Calculated properties

Within DFT (PBE), AlInNSb (R3m, No. 160) is found to have a volume of 22.3 A^3/atom.
Within PET-MAD-S 1.6 (machine-learned potential), CdCuSi (P63/mmc) is found to have a volume of 17.0 A^3/atom.